BaBPO5 in P3221 by r2SCAN => hole mass (in the ab plane) 5.4 m_e, hole mass (along c) 0.98 m_e
cubic TiMn15Ni16 in Fm-3m, no. 225, (100) surface plane by r2SCAN => surface energy 2.15 J/m²
monoclinic SnNbI6 in C2/m, no. 12 by r²SCAN+rVV10 shifted to the HSE06 gap => refractive index at long wavelengths 2.70, electronic permittivity 7.27, refractive index at 589 nm 2.49, birefringence at long wavelengths 0.592, birefringence at 589 nm 0.241, onset of direct absorption at 1 per μm 0.99 eV
Zr2CoGa2 in C2/m by r2SCAN => elastic constant (C44) 95.4 GPa, elastic constant (C55) 72.6 GPa, elastic constant (C66) 68.6 GPa, elastic constant (C15) -11.0 GPa, elastic constant (C25) 11.3 GPa, elastic constant (C35) 5.6 GPa
cubic MnCoRhGa in F-43m, no. 216 by r2SCAN => mean Bader charge (Mn) 0.72 e, mean Bader charge (Co) -0.13 e, mean Bader charge (Rh) -0.96 e, mean Bader charge (Ga) 0.37 e
D019 Fe3Ge in P6_3/mmc, no. 194 by r2SCAN => mean Bader charge (Fe) 0.16 e, mean Bader charge (Ge) -0.47 e
tetragonal NiIr3Ga4 in I4/mmm, no. 139 by r2SCAN => states at the Fermi level per eV per atom of its element (Ni 3d) 0.52, states at the Fermi level per eV per atom of its element (Ir 5d) 0.28, states at the Fermi level per eV per atom of its element (Ga 4s) 0.024, states at the Fermi level per eV per atom of its element (Ga 4p) 0.14
tetragonal Ca4SeS3 in P4/mmm, no. 123 by r²SCAN shifted to the HSE06 gap => refractive index at 589 nm (across c) 2.25, refractive index at 589 nm (along c) 2.24